Simulation summary

Y3Ru2Ge2 [No. 57] | r²SCAN | energy above the convex hull 12 meV/atom | energy of cohesion 5.42 eV per atom | Fermi-level density of states 0.40 per eV per atom | bare Sommerfeld coefficient 6.58 mJ/(mol K²) | density ρ 7.05 g cm⁻³
Ca2ScPt4Ga3 [No. 115] | r²SCAN | energy above the convex hull 31 meV/atom | energy of cohesion 4.97 eV per atom | Fermi-level density of states 0.40 per eV per atom | bare Sommerfeld coefficient 9.5 mJ/(mol K²) | density ρ 9.63 g cm⁻³ | SOC-corrected formation energy -1.001 eV per atom
Hf2NbBi [No. 123] | r²SCAN | energy above the convex hull 0.0 meV/atom | energy of cohesion 5.52 eV per atom | Fermi-level density of states 0.58 per eV per atom | bare Sommerfeld coefficient 5.44 mJ/(mol K²) | density ρ 12.75 g cm⁻³ | SOC-corrected formation energy -0.137 eV per atom
SrAlGeF [No. 129] | r²SCAN | energy above the convex hull 0.0 meV/atom | energy of cohesion 4.44 eV per atom | Fermi-level density of states 0.06 per eV per atom | bare Sommerfeld coefficient 0.56 mJ/(mol K²) | density ρ 4.32 g cm⁻³
ZrCuAl5 [No. 123] | r²SCAN | energy above the convex hull 90 meV/atom | energy of cohesion 4.24 eV per atom | Fermi-level density of states 0.47 per eV per atom | bare Sommerfeld coefficient 7.70 mJ/(mol K²) | density ρ 4.14 g cm⁻³
CrPa4O10 [No. 2] | r²SCAN | energy above the convex hull 34 meV/atom | energy of cohesion 7.40 eV per atom | Fermi-level density of states 0.34 per eV per atom | bare Sommerfeld coefficient 12.0 mJ/(mol K²) | density ρ 9.63 g cm⁻³ | SOC-corrected formation energy -3.596 eV per atom
Cs2Pd3S4 [No. 69] | r2SCAN+rVV10 | phonon entropy at 50 K 54.9 J/(mol K) | phonon entropy at 100 K 128.7 J/(mol K) | phonon entropy at 200 K 243.9 J/(mol K) | phonon entropy at 298 K 323.1 J/(mol K) | phonon entropy at 600 K 473.4 J/(mol K) | phonon entropy at 1000 K 586.8 J/(mol K)
(101) dichromium boride surface (Cr2B) [No. 140], 6.5 Å thick | PBEsol+DMFT | linear specific heat coefficient γ 9.681 mJ/(mol K²)
SrCu2ZnGa [No. 44] | r²SCAN | energy above the convex hull 92 meV/atom | energy of cohesion 2.97 eV per atom | Fermi-level density of states 0.40 per eV per atom | bare Sommerfeld coefficient 4.70 mJ/(mol K²) | density ρ 6.19 g cm⁻³
gold(III) phosphate (AuPO4) [No. 15] | GGA-PBEsol | lowest optical-branch frequency at the BZ center (negative for an imaginary mode) 95.35 cm⁻¹ | mode-averaged Grüneisen parameter at T = 300 K 0.166 | C_p(300 K) 99.36 J/(mol K) | entropy at 298.15 K 108.60 J/(mol K)
ScPd2Zn [No. 225] | r²SCAN | energy above the convex hull 14 meV/atom | energy of cohesion 4.22 eV per atom | Fermi-level density of states 0.56 per eV per atom | bare Sommerfeld coefficient 5.32 mJ/(mol K²) | density ρ 8.52 g cm⁻³
La3Rh4Ge4 [No. 71] | r²SCAN | energy above the convex hull 0.0 meV/atom | energy of cohesion 5.45 eV per atom | Fermi-level density of states 0.48 per eV per atom | bare Sommerfeld coefficient 12.5 mJ/(mol K²) | density ρ 8.24 g cm⁻³ [experiment: density = 8.32 g/cm³ (U3Ni4Si4 type)]